DFT results

- AuSi15B8P8 [C2]: DFT-r2SCAN total magnetization per formula unit 0.00 μ_B
- orthorhombic antiperovskite Ca3SiO [Pnma]: DFT-HSE06 total magnetization per formula unit 0.00 μ_B
- BaCuTiH6 [F-43m]: DFT-PBEsol (remark: doubtful: the cells may differ in a second way, such as a distortion that only some of them made, so their differences needn't come from the stated change; another spin order may be lower) total magnetization per formula unit 1.04 μ_B
- RbMn2AlO6 [P1]: r2SCAN+rVV10 (remark: the magnetic order is undecided) total magnetization per formula unit 6.0 μ_B
- Li7Mn4RhO12 [C2]: DFT-r2SCAN (remark: another spin order may be lower) total magnetization per formula unit 14.00 μ_B
- CdFe2Al2O7 [C2/c]: DFT-r2SCAN total magnetization per formula unit 0.00 μ_B
- CoAg2Cu [Pmm2]: DFT-PBEsol (remark: another spin order may be lower) total magnetization per formula unit 1.58 μ_B
- L21 Ni2MnSn: DFT-r2SCAN total magnetization per formula unit 4.43 μ_B